Computed values

compound, space group, case, method, result
CaCu₃Sn₂, C2/m, -, r2SCAN meta-GGA, states at the Fermi level per eV per atom of its element (Ca 3d) 0.35; states at the Fermi level per eV per atom of its element (Cu 3d) 0.11; states at the Fermi level per eV per atom of its element (Sn 5s) 0.030; states at the Fermi level per eV per atom of its element (Sn 5p) 0.54
YSbCu₂Te₄, P2/m, -, DFT (PBEsol), onset of strong absorption (10 per μm) 1.537 eV; reflectance at 589 nm 55.09 %; refractive index at 589 nm 5.294; extinction coefficient at 589 nm 2.745; refractive index at 193 nm 1.318; extinction coefficient at 193 nm 1.991
BaSnTeO₆, P3̄1c, -, r2SCAN meta-GGA, electron Frohlich coupling 2.49; electron polaron binding 124 meV; electron polaron mass 0.76 m_e; hole Frohlich coupling 9.83; mean longitudinal polar phonon 48 meV
delta1-MoN, -, T = 600 K, r2SCAN meta-GGA, median free path (heat carriers) 9.1 nm; median speed (heat carriers) 4.2 km/s; median lifetime (heat carriers) 2.2 ps